First-principles data

At the Meep, on r2SCAN with the gap of HSE06 level, triclinic Bi4Nb2O11 (P-1) shows a flat-lens zone efficiency η under 532 nm illumination of 57.1 %.

At the Meep, on r2SCAN with the gap of HSE06 level, double perovskite Ba2CaTeO6 shows a flat-lens zone efficiency η under 532 nm illumination of 21 %.